Simulation summary

Tl4CaMn3F12 [#229]; r²SCAN+U; formation energy relative to the convex hull: 12 meV/atom; volumetric mass density: 6.56 g/cm^3; E_form (SOC): -2.711 eV atom⁻¹